Computed values

compound & symmetry & method & result \\
\hline
Rb$_2$Pa$_2$S$_5$ & Cmce, no. 64 & r²SCAN+rVV10 & magnetic moment 0.22 μB per atom \\
PbCN$_2$ & Pnma, no. 62 & r²SCAN+rVV10 & mean on site force constant (Pb) 93 N/m; mean on site force constant (C) 827 N/m; mean on site force constant (N) 457 N/m \\
Ba$_2$CuMgSb$_2$F$_{14}$ & P$\bar{1}$, no. 2 & r²SCAN & electron density of states mass 15 m_e; effective density of conduction states at 300 K 1.4e+21 per cm³; distance to the next conduction band of its spin 0.83 eV; distance to the conduction bottom of the other spin 3.06 eV; hole density of states mass 11 m_e; effective density of valence states at 300 K 9.5e+20 per cm³ \\
SnBr$_2$ & Pnma, no. 62 & r²SCAN+rVV10 & isochoric specific heat at 298 K 0.264 J/(g K) \\